DFT results

With r2SCAN meta-GGA, we obtain for intermetallic CuAg$_{2}$ in I4/mmm, tetragonal a shear modulus of 30.7 GPa, a Young's modulus of 84.5 GPa, a Poisson ratio of 0.38, a density of 10.1 g/cm³, a hydrostatic bulk modulus of 115 GPa and a universal anisotropy index of 2.4.
Calculations on Cd$_{3}$Re(H$_{2}$PO$_{3}$)$_{8}$·4H$_{2}$O in P1, triclinic with r2SCAN meta-GGA yield a shear modulus of 16 GPa and a Young's modulus of 42 GPa.
With r2SCAN meta-GGA, we obtain for PaBC in Cmcm a shear modulus of 145 GPa and a Young's modulus of 357 GPa.
With r²SCAN+rVV10, we obtain for the silver magnesium cadmium telluride Ag$_{2}$Mg$_{2}$CdTe$_{4}$ in P-3m1, trigonal a shear modulus of 17 GPa and a Young's modulus of 46 GPa.
With r²SCAN+rVV10, we obtain for Mg$_{2}$Al$_{2}$SiO$_{5}$(OH)$_{4}$ in P2$_{1}$, monoclinic a shear modulus of 42 GPa and a Young's modulus of 107 GPa.
With r2SCAN meta-GGA, we obtain for the magnesium zinc telluride MgZn$_{3}$Te$_{4}$ in I-42m, tetragonal a shear modulus of 21 GPa and a Young's modulus of 55 GPa.
With r2SCAN meta-GGA, we obtain for Rh3ZnAl2 in P4/mmm a shear modulus of 112 GPa, a Young's modulus of 285 GPa, a Poisson ratio of 0.27, a density of 8.97 g/cm³, a hydrostatic bulk modulus of 209 GPa and a universal anisotropy index of 0.04.
Calculations on Eu2Pd3AuGe4 in P-4m2 with r2SCAN meta-GGA yield a shear modulus of 35 GPa and a Young's modulus of 93.4 GPa.
Calculations on the barium calcium titanium oxide BaCaTi$_{2}$O$_{6}$ in Amm2, orthorhombic with r2SCAN meta-GGA yield a shear modulus of 59 GPa and a Young's modulus of 148 GPa.
With r2SCAN meta-GGA, we obtain for Sc3C4 in P2/c a shear modulus of 93 GPa and a Young's modulus of 231 GPa.
With r2SCAN meta-GGA, we obtain for the manganese cobalt phosphide Mn$_{2}$Co$_{12}$P$_{7}$ in P-6, hexagonal a shear modulus of 102 GPa and a Young's modulus of 265 GPa.
With r²SCAN+rVV10, we obtain for CoSn3 in Cmce a shear modulus of 50.5 GPa and a Young's modulus of 121 GPa. Experimentally, CoSn3 (phase not stated) has a Young's modulus of 98.5 GPa.